Simulation summary

According to PET-OMat-S (machine-learned potential), zirconium nitride (Zr4N3) (#139) has a conventional cell volume of 194.4 Å³, a number of formula units Z of 2 and a volume per atom of 13.88 Å³.

According to SG4, zirconium titanium silicide (ZrTiSi4) (#12) has a volume of the unit cell of 179.6 Å³ and a number of formula units Z of 2.

According to GGA-PBEsol, CaNi2As2 (I4/mmm) has a unit cell volume (Z = 2) of 160.4 Å³ and a volume per atom of 16.04 Å³.

At the HSE level, ScTi4Ni4CuGe5 (I-4) shows a unit cell volume of 455.4 Å³ and a number of formula units Z of 2.

According to PET-OMat-S (machine-learned potential), CdSb-type ZnAs has a conventional cell volume (16 atoms) of 322.1 Å³.

At the r2SCAN+SOC level, wurtzite CdO (P63mc) shows a cell volume V (Z = 2) of 64.97 Å³.

According to GGA-PBE, indium aluminum nitride (InAl5N6) (#155) has a unit-cell volume (hexagonal axes, 36 atoms) of 391.5 Å³ and a volume per atom of 10.88 Å³.

According to mBEEF, copper tin antimonide (Cu6SnSb) (#225) has a volume of the unit cell (Z = 4) of 450.4 Å³.

At the r²SCAN level, titanium zirconium nitride (TiZr5N5) (#12) shows a unit cell volume of 280.0 Å³ and a number of formula units Z of 2.

At the PET-MAD-S 1.6+D3(BJ) (machine-learned potential) level, magnesium mercury selenide (MgHg3Se4) (#121) shows a unit cell volume (16 atoms) of 454.0 Å³ and a volume per atom of 28.37 Å³.

At the MS2 level, rock salt TaO shows a unit-cell volume of 88.47 Å³ and a number of atoms in the cell of 8.

According to GGA-PBEsol, BaAuSi (P-6m2) has a volume of the unit cell of 78.74 Å³, a number of atoms in the cell of 3 and a volume per atom of 26.25 Å³.

At the r2SCAN+rVV10 level, barium mercury iodide (BaHgI2) (#225) shows a unit cell volume (16 atoms) of 597.8 Å³ and a volume per atom of 37.36 Å³.

At the SevenNet-l3i5 (machine-learned potential) level, NbLi2AsO6 (#146) shows a volume of the conventional unit cell (hexagonal axes, 30 atoms) of 323.7 Å³.

At the HSE03+SOC level, Au4Te2SeS (#8) (remark: doubtful: it relaxed to a cell whose proportions differ from the given one's by over 8%) shows a unit-cell volume of 423.6 Å³ and a number of formula units Z of 2.

According to r2SCAN+rVV10, Cs6HTe2F (#225) has a unit cell volume of 1561 Å³ and a number of atoms in the cell of 40.

At the GGA-PBEsol level, elpasolite AlKCs2F6 (#225) shows a unit cell volume of 689.5 Å³ and a number of atoms in the cell of 40.

At the GGA-PBE level, Lu3Si2F (P-4m2) (remark: doubtful: it relaxed to a cell whose proportions differ from the given one's by over 8%) shows a unit-cell volume of 132.4 Å³, a number of atoms in the cell of 6 and a volume per atom of 22.07 Å³.

According to r²SCAN, TiFeCoSn (P4/nmm) has a volume of the unit cell of 112.9 Å³, a number of formula units Z of 2 and a volume per atom of 14.11 Å³.

At the r²SCAN level, manganese molybdenum sulfide (MnMo2S4) (#12) shows a cell volume V of 239.5 Å³, a number of atoms in the cell of 14 and a volume per atom of 17.11 Å³.

According to HSE, Hg3CdSTe3 (#160) has a unit cell volume (hexagonal axes) of 785.5 Å³ and a number of formula units Z of 3.

At the MS-B86bl level, ilmenite-type TiZnO3 (#148) shows a unit cell volume (hexagonal axes) of 319.0 Å³ and a number of formula units Z of 6.

At the LDA level, VSe (P63/mmc) (remark: not the ground state) shows a cell volume V (Z = 2) of 64.21 Å³ and a volume per atom of 16.05 Å³.

At the r²SCAN level, niobium copper boride (NbCuB) (#189) shows a cell volume V of 102.3 Å³, a number of formula units Z of 3 and a volume per atom of 11.37 Å³.

At the PET-OMAD-S (machine-learned potential) level, Ca3NSb (Pm-3m) shows a unit cell volume of 110.7 Å³ and a number of atoms in the cell of 5.

At the PET-MAD-S 1.6 (machine-learned potential) level, ScK3H2F4 (#12) shows a unit cell volume (Z = 2) of 350.5 Å³.

At the GGA-PBEsol level, Si5GeN8 (Pm) shows a cell volume of 152.3 Å³, a number of formula units Z of 1 and a volume per atom of 10.88 Å³.

At the PET-OMat-S (machine-learned potential) level, titanium cobalt germanide (TiCo2Ge) (#131) shows a conventional cell volume (Z = 4) of 203.5 Å³ and a volume per atom of 12.72 Å³.

According to LDA, Be2K2AsSb (#187) has a unit-cell volume of 139.7 Å³ and a number of atoms in the cell of 6.

According to MACE-MPA-0 (machine-learned potential), LaB2O4Cl (#2) has a unit-cell volume of 224.7 Å³, a number of atoms in the cell of 16 and a volume per atom of 14.04 Å³.

At the GGA-PBEsol level, BaHgF2Cl2 (R-3m) shows a unit cell volume (hexagonal axes, Z = 3) of 449.9 Å³ and a volume per atom of 25.00 Å³.

At the r²SCAN level, MnGeO4 (#47) shows a conventional cell volume of 111.0 Å³ and a number of atoms in the cell of 12.